First-principles data

Q: What does r²SCAN+rVV10 give for PbSnTe2 (R-3m) (at 300 K)?
A: The cubic-to-harmonic force ratio in percent at classical thermal displacements is 27, the four-phonon share of heat-carrying phonon scattering in per cent is 19 and the percentage contribution of tunneling to thermal conductivity is 21.

Q: What does r²SCAN with HSE06 band edges give for Al(Sn) in Ca₆SnO₈ (Fm-3m) (remark: further charges may be stable)?
A: The unpaired-spin count for q = +1 is 0.00, the unpaired-spin count for q = 0 is 1 and the unpaired-spin count for q = -1 is 0.00.

Task: estimate the DFT-r2SCAN result for BaAg₂AlF₈ (P-1).
Answer: effective density of states in the valence band at 300 K 4.4e+20 cm^-3, energy separation to the next valence band of the same spin 0.44 eV and energy offset to the valence-band maximum of the other spin channel 0.37 eV

Q: What does DFT-r2SCAN give for TiMn₃ (Cm)?
A: The Ti 3d projected DOS at the Fermi level (states/eV per Ti atom) is 0.70 and the Mn 3d projected DOS at the Fermi level (states/eV per Mn atom) is 0.41.

Q: What does r²SCAN+SOC give for ZrTa₂Al₄ (I4/mmm)?
A: The formation enthalpy is -0.4 eV atom⁻¹.

Q: What does HSE06+SOC give for Al2GeSe (I-42d)?
A: The intrinsic a-axis conductivity per unit relaxation time (σ_a/τ) at T = 900 K is 0.00020 ×10¹⁸ per Ω m s and the relaxation-time-normalized electrical conductivity of the undoped crystal parallel to the c axis at 900 K is 0.00019 ×10¹⁸ per Ω m s.

Q: What does DFT-r2SCAN give for MgB₂O₄ (C2/c)?
A: The electric field gradient V_zz at Mg is -1.35 ×10²¹ V/m², the asymmetry parameter η of the Mg EFG tensor is 0.06, the magnitude of the Mg quadrupole coupling constant is 6.48 MHz, the highest nuclear quadrupole resonance frequency of magnesium is 1.94 MHz, the electric field gradient V_zz at B is -0.55 ×10²¹ V/m² and the asymmetry parameter η of the B EFG tensor is 0.54.

Task: estimate the DFT-r2SCAN result for YMgCo₂Ge₂ (P-3m1).
Answer: unscreened plasma energy of the conduction electrons 4.32 eV, lowest bare plasma energy over all polarisations 3.14 eV, first (lowest) plasmon energy 16.48 eV, localised surface plasmon Q factor (−ε_1/ε_2) for 633 nm light 0.10, total solar absorptance of an opaque surface 48 % and VLT (10 nm film) 38 %

Task: estimate the r²SCAN+U result for Hg₂W₃O₈ (P6₃mc).
Answer: theoretical energy gap 1.2 eV

Q: What does DFT-r2SCAN give for TaV₄CN₄ (P3m1)?
A: The crystallographic density D_x is 8.232 g/cc, the mean nearest-neighbor separation is 2.086 Å, the lattice constant a is 2.803 Å, the c lattice constant is 13.43 Å and the mean bond length between the V site and its 6 nearest neighbours is 2.084 Å.

Task: estimate the DFT-r2SCAN result for TlBeF₃ (Pnma).
Answer: ΔE_hull 0.0 meV/atom, cohesive energy 4.62 eV atom⁻¹, crystallographic density D_x 5.80 g/cc and formation energy with SOC -2.872 eV atom⁻¹

Q: What does r²SCAN+rVV10 give for ZrRu(110)/Pd₄Se(100)?
A: The work of separation (WoS) is 4.22 J m⁻², the shortest nearest-neighbour distance across the interface is 2.59 Å and the interfacial contact potential is -0.565 eV.

Task: estimate the DFT-HSE06 result for CdHg₃Mg₄S₂Se₆ (Cm).
Answer: theoretical energy gap 1.2 eV

Q: What does BEEF-vdW give for Cs2SeN2 (R-3m)?
A: The minimum optical phonon frequency ω_min at the Γ point (imaginary modes negative) is 56.44 1/cm.

Task: estimate the DFT-r2SCAN result for BaMo2O5(SeO3)2 (Cmc21).
Answer: optical dielectric constant 3.73, ionic permittivity 10.3, RI 1.93, birefringence magnitude 0.195, reflectance R (hν < E_g) 0.101 and electronic part of the polarisability (α_el) 28.2 Å³ per formula unit

Q: What does PET-OMAD-S (machine-learned potential) give for HfZrAg₂Cu₂Al₂ (P-4m2)?
A: The incompressibility is 125 GPa.

Task: estimate the DFT-r2SCAN result for K2NaMoO3F3 (P42nm).
Answer: ΔE_hull 57 meV/atom, cohesive energy 4.56 eV atom⁻¹ and crystallographic density D_x 3.40 g/cc

Q: What does DFT-r2SCAN give for Bi 4f core electrons in Bi₂Ga₄O₉ (Pbam) (reference: bismuth, in space group 166)?
A: The binding energy E_B (E_VBM = 0) is 157.05 eV, the ΔBE is 0.05 eV, the initial-state contribution to the core-level shift is -1.40 eV and the final-state part of the XPS binding energy shift is 1.45 eV.

Q: What does DFT-r2SCAN give for kagome Fe3Sn2 (R-3m) (remark: without LO-TO splitting)?
A: The ω_max(Γ) is 262 1/cm.

Task: estimate the full matrix elements in PBEsol, on HSE06's bands result for RbNbO₃ (P4mm).
Answer: mobility of holes computed using the full matrix elements 4.5 cm2/V·s

Task: estimate the DFT-r2SCAN result for Sr₂Ni₄Ga₃Si (P-4m2).
Answer: C11 151 GPa, C12 43.7 GPa, C13 71.9 GPa, C33 101 GPa, C44 40.7 GPa and C66 13.1 GPa

Q: What does DFT-r2SCAN give for Np3Se4 (I-43d)?
A: The magnetic moment on the neptunium atom is 3.91 μB and the magnetic moment on the selenium atom is -0.05 μB.

Q: What does DFT-r2SCAN give for Tc solute in W at 400 K?
A: The free energy of grain boundary segregation is -0.712 eV, the segregation energy at the most favourable site is -0.903 eV and the volume misfit of the solute atom is -1.473 Å³.

Q: What does DFT-r2SCAN give for Sc₂RuZnC (P4/mmm)?
A: The modulus of rigidity is 81.8 GPa, the E is 205 GPa, the Poisson's coefficient ν is 0.25, the crystallographic density D_x is 5.61 g/cc, the bulk modulus −V(∂P/∂V) is 132 GPa and the universal elastic anisotropy index is 1.3.

Task: estimate the r²SCAN+SOC result for TiCrGe (P-62m).
Answer: Ti orbital moment for magnetization along the c axis -0.008 μB

Task: estimate the DFT-r2SCAN result for Y2Au2Sn (P42/mnm).
Answer: 300 K resistivity of 8-nm-wide square nanowires calculated with the r²SCAN functional 41.6 uOhm cm

Task: estimate the r²SCAN with HSE06 band edges result for N on Se's site in stannite CuZn2GaSe4 (I-42m) (in the growth that favours it most).
Answer: formation energy E_f of the defect with charge 0 for a Fermi level at the top of the valence band 3.00 eV and formation energy E_f of the defect with charge -1 for a Fermi level at the top of the valence band 3.06 eV

Q: What does SevenNet-l3i5 (machine-learned potential) give for Ti₄AuAsN₂ (P-6m2)?
A: The C44 is 53.56 GPa, the ν_H is 0.324, the aggregate compressional wave velocity V_P is 5.328 km/s, the isotropic aggregate V_S is 2.720 km/s and the Debye temperature from elastic constants is 382.2 K.

Task: estimate the DFT-r2SCAN result for Sr₂RhRuO₈ (P1).
Answer: modulus of rigidity 30.6 GPa, E 78.8 GPa, Poisson's coefficient ν 0.29, crystallographic density D_x 4.84 g/cc, bulk modulus −V(∂P/∂V) 58.1 GPa and universal elastic anisotropy index 1.3

Q: What does r²SCAN+rVV10 give for C₄H₆N₈O₈ (P2₁)?
A: The electron effective mass m_e* along the b direction is 15 m_e and the conduction-band effective mass along a is 40 m_e.

Q: What does DFT-r2SCAN give for marcasite-type OsP₂ (Pnnm)?
A: The incompressibility is 223 GPa.

Task: estimate the DFT-r2SCAN result for BiGeF₇ (P2₁).
Answer: optical dielectric constant 2.54, ionic permittivity 8.68, RI 1.59, birefringence magnitude 0.016, reflectance R (hν < E_g) 0.052 and electronic part of the polarisability (α_el) 10.2 Å³ per formula unit